Simulation summary

Sc3Fe4AlGe (I212121) by r²SCAN → unit cell volume (36 atoms) 558.4 Å³
lithium orthotantalate (No. 51) by SCAN+rVV10 → unit cell volume (16 atoms) 158.4 Å³, volume per atom 9.898 Å³